{"formula": "Al2Mg2Se4S", "sg": "P3m1", "case": "carriers: holes", "xc": "full matrix elements in PBEsol, on HSE06's bands", "μh from full matrix elements [cm2/V·s]": 24}
{"formula": "Pr(0001) (P6_3/mmc)/Sc2S3(001) (Fddd) interface", "xc": "r2SCAN+rVV10", "remark": "this method failed a lab check: work of separation", "ideal work of separation [J m-2]": 2.08}
{"formula": "Al2Si2O7", "sg": "C2/c", "case": "missing Al atom (V_Al), in the growth that favours it most", "xc": "r2SCAN with HSE06 band edges", "charge-state +1 formation energy (EF at the VB maximum) [eV]": 4.92, "charge-state 0 formation energy (EF at the VB maximum) [eV]": 6.75, "charge-state -2 formation energy (EF at the VB maximum) [eV]": 10.80, "charge-state -3 formation energy (EF at the VB maximum) [eV]": 14.36}
{"formula": "ZrAgCsS3", "sg": "P2_1/m", "xc": "r2SCAN+rVV10 shifted to the HSE06 gap", "calculated onset–gap separation (E_onset − E_gap) [eV]": 0.69, "threshold energy for direct absorption of 10 per micrometer [eV]": 2.99, "linear absorption coefficient (direct transitions, 589 nm) [per μm]": 0.61, "ideal solar cell efficiency for a 0.5 μm thick absorber with direct absorption only [%]": 14.6}
{"formula": "Pd5PtAl6", "sg": "Immm", "xc": "r²SCAN", "N(EF) including spin-orbit coupling [per eV per atom]": 0.31}
{"formula": "Zn3Cu8Ni", "sg": "Pm", "xc": "r²SCAN", "worst-axis ρ0λ [×10⁻¹⁶ Ω m²]": 9.80}
{"formula": "BaZrB2O6", "sg": "R-3", "case": "K on the Ba site (K_Ba), in the growth that favours it most", "xc": "r2SCAN with HSE06 band edges", "remark": "further charges may be stable", "charge-state 0 formation energy (EF at the VB maximum) [eV]": 1.47, "charge-state -1 formation energy (EF at the VB maximum) [eV]": 2.65}
{"formula": "zircon-type YAsO4", "xc": "r²SCAN", "ωLO,max [cm⁻¹]": 936}
{"formula": "Ga2Ag2Mg", "sg": "C2/m", "xc": "r²SCAN", "worst-axis ρ0λ [×10⁻¹⁶ Ω m²]": 13.5}
{"formula": "La2TaRh3Ge4", "sg": "P-4m2", "xc": "r²SCAN", "width of the photon-energy range with hyperbolic dispersion [eV]": 0.00, "avg. Im ε_inter for λ from 800 to 2500 nm": 30}
{"formula": "LiMg11HgAu5Al6O24", "sg": "P-1", "xc": "HSE", "calculated E_gap with SO coupling [eV]": 1.97}
{"formula": "ZnRuHfSc", "sg": "P4mm", "xc": "r²SCAN", "absorption cross section per unit volume of a small sphere in water from 400 to 700 nm [μm²/μm³]": 14, "absorption cross section per unit volume of a small sphere in water from 700 to 1350 nm [μm²/μm³]": 4.7}